{"compound": "Ba3Pt2Ga9", "space_group": "Immm", "method": "r2SCAN", "density of states at the Fermi level with spin-orbit coupling [per eV per atom]": 0.39}
{"compound": "Tb2Co2I", "space_group": "P63/mmc", "method": "r2SCAN", "remark": "4f levels left out", "density of states at the Fermi level with spin-orbit coupling [per eV per atom]": 0.46}
{"compound": "HfTiAl4", "space_group": "F-43m", "method": "r2SCAN", "density of states at the Fermi level with spin-orbit coupling [per eV per atom]": 0.22, "cohesive energy E_c including the spin-orbit interaction [eV atom⁻¹]": 4.62}
{"compound": "Cr3PtP4", "space_group": "Pm", "method": "r2SCAN", "density of states at the Fermi level with spin-orbit coupling [per eV per atom]": 0.41, "cohesive energy E_c including the spin-orbit interaction [eV atom⁻¹]": 4.14}
{"compound": "Ba2Pd2Au15", "space_group": "R-3m", "method": "r2SCAN", "density of states at the Fermi level with spin-orbit coupling [per eV per atom]": 0.28}
{"compound": "TaNbMo", "space_group": "Fmm2", "method": "r2SCAN", "density of states at the Fermi level with spin-orbit coupling [per eV per atom]": 0.87}
{"compound": "PtSn", "space_group": "Pnma", "method": "r2SCAN", "density of states at the Fermi level with spin-orbit coupling [per eV per atom]": 0.23}
{"compound": "Zr5SiSb2", "space_group": "I4/mcm", "method": "r2SCAN", "density of states at the Fermi level with spin-orbit coupling [per eV per atom]": 0.59}
{"compound": "RhPt3", "space_group": "I4/mmm", "method": "r2SCAN", "density of states at the Fermi level with spin-orbit coupling [per eV per atom]": 1.30, "cohesive energy E_c including the spin-orbit interaction [eV atom⁻¹]": 5.20}
{"compound": "Hf2Pd3Hg", "space_group": "P4mm", "method": "r2SCAN", "density of states at the Fermi level with spin-orbit coupling [per eV per atom]": 0.36}
{"compound": "Mg3Au2Al7", "space_group": "R-3m", "method": "r2SCAN", "density of states at the Fermi level with spin-orbit coupling [per eV per atom]": 0.30}
{"compound": "VPd4Pt3", "space_group": "Immm", "method": "r2SCAN", "density of states at the Fermi level with spin-orbit coupling [per eV per atom]": 0.99}
{"compound": "KAgSbSe3", "space_group": "P21/m", "method": "r2SCAN+rVV10", "density of states at the Fermi level with spin-orbit coupling [per eV per atom]": 0.59}
{"compound": "Ca2Pt3GeSi4", "space_group": "P-4m2", "method": "r2SCAN", "density of states at the Fermi level with spin-orbit coupling [per eV per atom]": 0.36}
{"compound": "Ba2Ag4SbAs3", "space_group": "P-4m2", "method": "r2SCAN", "density of states at the Fermi level with spin-orbit coupling [per eV per atom]": 0.31}
{"compound": "Rh6PdPt", "space_group": "P4/mmm", "method": "r2SCAN", "density of states at the Fermi level with spin-orbit coupling [per eV per atom]": 1.59}
{"compound": "Th7Ni3", "space_group": "P63mc", "method": "r2SCAN", "density of states at the Fermi level with spin-orbit coupling [per eV per atom]": 1.05}
{"compound": "Sr4Au3Al", "space_group": "Pmm2", "method": "r2SCAN", "density of states at the Fermi level with spin-orbit coupling [per eV per atom]": 0.73}
{"compound": "CrSbSe4", "space_group": "C2/m", "method": "r2SCAN+rVV10", "density of states at the Fermi level with spin-orbit coupling [per eV per atom]": 0.19}
{"compound": "Er4I5", "space_group": "C2/m", "method": "r2SCAN+rVV10", "remark": "4f levels left out", "density of states at the Fermi level with spin-orbit coupling [per eV per atom]": 0.29}
{"compound": "Ba2AlBiSb", "space_group": "Pmmn", "method": "r2SCAN+rVV10", "density of states at the Fermi level with spin-orbit coupling [per eV per atom]": 0.31}
{"compound": "NbNi3Au2", "space_group": "Cmmm", "method": "r2SCAN", "density of states at the Fermi level with spin-orbit coupling [per eV per atom]": 0.57}
{"compound": "InGa4Sn", "space_group": "P6/mmm", "method": "r2SCAN", "density of states at the Fermi level with spin-orbit coupling [per eV per atom]": 0.40}
{"compound": "L21 LaAu2In", "method": "r2SCAN", "density of states at the Fermi level with spin-orbit coupling [per eV per atom]": 0.46}